DFT results

[r2SCAN] GaCuNb2 (P4/mmm, no. 123): avg. Bader charge (Nb) = 0.66 e, avg. Bader charge (Cu) = -0.69 e, avg. Bader charge (Ga) = -0.63 e
[r2SCAN] MgSn(BO3)2 (R-3): avg. Bader charge (Mg) = 1.78 e, avg. Bader charge (Sn) = 2.65 e, avg. Bader charge (B) = 2.42 e, avg. Bader charge (O) = -1.55 e
[r2SCAN+rVV10] defect chalcopyrite Ga2CdTe4 (I-4, no. 82): avg. Bader charge (Cd) = 0.57 e, avg. Bader charge (Ga) = 0.69 e, avg. Bader charge (Te) = -0.49 e
[r2SCAN+rVV10] MnBaGeS4 (Fdd2, no. 43): avg. Bader charge (Ba) = 1.54 e, avg. Bader charge (Mn) = 1.22 e, avg. Bader charge (Ge) = 1.43 e, avg. Bader charge (S) = -1.05 e
[r2SCAN] GaPtTi (Cm, no. 8): avg. Bader charge (Ti) = 1.54 e, avg. Bader charge (Pt) = -1.78 e, avg. Bader charge (Ga) = 0.23 e
[r2SCAN] ZnTiZr2N (P4/mmm, no. 123): avg. Bader charge (Zr) = 1.28 e, avg. Bader charge (Ti) = 1.01 e, avg. Bader charge (Zn) = -1.46 e, avg. Bader charge (N) = -2.11 e
[r2SCAN+rVV10] Bi2Ge3Te6 (R3m, no. 160): avg. Bader charge (Bi) = 0.70 e, avg. Bader charge (Ge) = 0.36 e, avg. Bader charge (Te) = -0.41 e
[r2SCAN] HfCr2S4 (C2/m, no. 12): avg. Bader charge (Cr) = 1.29 e, avg. Bader charge (Hf) = 2.00 e, avg. Bader charge (S) = -1.15 e
[r2SCAN] Sc2RhGa8 (P4/mmm): avg. Bader charge (Sc) = 1.42 e, avg. Bader charge (Rh) = -1.07 e, avg. Bader charge (Ga) = -0.22 e
[r2SCAN] Tb9Sb5O5 (P4/n): avg. Bader charge (Tb) = 1.80 e, avg. Bader charge (Sb) = -1.80 e, avg. Bader charge (O) = -1.44 e
[r2SCAN+U] Ba2CaYCo8O14 (P1): avg. Bader charge (Ba) = 1.60 e, avg. Bader charge (Ca) = 1.61 e, avg. Bader charge (Y) = 2.25 e, avg. Bader charge (Co) = 1.39 e, avg. Bader charge (O) = -1.30 e
[r2SCAN+rVV10] PdBa2As2 (C2/m, no. 12): avg. Bader charge (Ba) = 1.29 e, avg. Bader charge (Pd) = -0.54 e, avg. Bader charge (As) = -1.02 e
[r2SCAN+U] FeSrF4 (C2/c, no. 15): avg. Bader charge (Sr) = 1.73 e, avg. Bader charge (Fe) = 1.59 e, avg. Bader charge (F) = -0.83 e
[r2SCAN] Pt5Sc4Ca (P4/mmm, no. 123): avg. Bader charge (Ca) = 1.37 e, avg. Bader charge (Sc) = 1.68 e, avg. Bader charge (Pt) = -1.62 e
[r2SCAN+rVV10] YBa2CsCl8 (P2/m, no. 10): avg. Bader charge (Cs) = 0.86 e, avg. Bader charge (Ba) = 1.64 e, avg. Bader charge (Y) = 2.21 e, avg. Bader charge (Cl) = -0.79 e
[r2SCAN+rVV10] PdMgBa (Cmcm, no. 63): avg. Bader charge (Ba) = 1.02 e, avg. Bader charge (Mg) = 1.42 e, avg. Bader charge (Pd) = -2.44 e
[r2SCAN] Sr3Ag2Au4 (C2/m): avg. Bader charge (Sr) = 1.44 e, avg. Bader charge (Ag) = -0.36 e, avg. Bader charge (Au) = -0.90 e
[r2SCAN+U] Sr4MgFe3O12 (Im-3m): avg. Bader charge (Sr) = 1.63 e, avg. Bader charge (Mg) = 1.76 e, avg. Bader charge (Fe) = 1.97 e, avg. Bader charge (O) = -1.18 e
[r2SCAN+U] ZnFe2Se4O12 (Pc, no. 7): avg. Bader charge (Zn) = 1.41 e, avg. Bader charge (Fe) = 2.00 e, avg. Bader charge (Se) = 2.12 e, avg. Bader charge (O) = -1.16 e
[r2SCAN] V3Cr (R-3m): avg. Bader charge (V) = 0.19 e, avg. Bader charge (Cr) = -0.58 e
[r2SCAN+U] Co2O(CO3)2 (C2): avg. Bader charge (Co) = 1.73 e, avg. Bader charge (C) = 2.39 e, avg. Bader charge (O) = -1.18 e
[r2SCAN+rVV10] ordered ZnTe0.75Se0.25 (P-43m, no. 215): avg. Bader charge (Zn) = 0.65 e, avg. Bader charge (Te) = -0.60 e, avg. Bader charge (Se) = -0.82 e
[r2SCAN] Cu3Sr2O5 (Cmmm, no. 65): avg. Bader charge (Sr) = 1.59 e, avg. Bader charge (Cu) = 1.03 e, avg. Bader charge (O) = -1.25 e
[r2SCAN] ZnMo4GeC2 (P-6m2, no. 187): avg. Bader charge (Mo) = 0.91 e, avg. Bader charge (Zn) = -0.20 e, avg. Bader charge (Ge) = -0.47 e, avg. Bader charge (C) = -1.48 e
[r2SCAN+rVV10] SrBaAs (F-43m, no. 216): avg. Bader charge (Ba) = 1.06 e, avg. Bader charge (Sr) = 1.27 e, avg. Bader charge (As) = -2.32 e
[r2SCAN] WEuRaKO6 (F-43m, no. 216): avg. Bader charge (K) = 0.85 e, avg. Bader charge (Ra) = 1.64 e, avg. Bader charge (Eu) = 2.09 e, avg. Bader charge (W) = 3.15 e, avg. Bader charge (O) = -1.29 e
[r2SCAN] Ti2HfSe4 (C2/m, no. 12): avg. Bader charge (Hf) = 1.87 e, avg. Bader charge (Ti) = 1.43 e, avg. Bader charge (Se) = -1.18 e
[r2SCAN+rVV10] InSr3N (C2/m, no. 12): avg. Bader charge (Sr) = 1.25 e, avg. Bader charge (In) = -1.63 e, avg. Bader charge (N) = -1.99 e
[r2SCAN] Au3Ca2As (Fmmm, no. 69): avg. Bader charge (Ca) = 1.48 e, avg. Bader charge (Au) = -0.76 e, avg. Bader charge (As) = -0.67 e
[r2SCAN] Pd2Ru3Nb3 (Pmmm, no. 47): avg. Bader charge (Nb) = 1.16 e, avg. Bader charge (Ru) = -0.58 e, avg. Bader charge (Pd) = -0.87 e
[r2SCAN] Al7Rh (Fm-3m, no. 225): avg. Bader charge (Rh) = -2.26 e, avg. Bader charge (Al) = 0.32 e
[r2SCAN] Fe9Ti2Hf (R-3m, no. 166): avg. Bader charge (Hf) = 1.60 e, avg. Bader charge (Ti) = 1.29 e, avg. Bader charge (Fe) = -0.46 e